First-principles data

orthorhombic Ag2BaInSn (space group No. 44), 119Sn Mössbauer spectrum
functional: r²SCAN
Sn isomer shift relative to CaSnO3 or SnO2: 1.98 mm/s
Sn quadrupole splitting: -0.52 mm/s
principal component of the electric field gradient at the tin site: 6.00 ×10²¹ V/m²
quadrupole asymmetry parameter for tin: 0.49

Sr2SnO4 (space group Pbam), 119Sn Mössbauer spectrum
functional: r²SCAN
Sn isomer shift relative to CaSnO3 or SnO2: 0.32 mm/s
Sn quadrupole splitting: 1.42 mm/s
principal component of the electric field gradient at the tin site: -15.9 ×10²¹ V/m²
quadrupole asymmetry parameter for tin: 0.68

YCu2Sn (space group P63/mmc), 119Sn Mössbauer spectrum
functional: r²SCAN
Sn isomer shift relative to CaSnO3 or SnO2: 1.55 mm/s
Sn quadrupole splitting: -0.21 mm/s
principal component of the electric field gradient at the tin site: 2.59 ×10²¹ V/m²
quadrupole asymmetry parameter for tin: 0.00

trigonal AcBiO6Sn (space group No. 163), 119Sn Mössbauer spectrum
functional: r²SCAN
Sn isomer shift relative to CaSnO3 or SnO2: 0.16 mm/s
Sn quadrupole splitting: -0.25 mm/s
principal component of the electric field gradient at the tin site: 3.02 ×10²¹ V/m²
quadrupole asymmetry parameter for tin: 0.00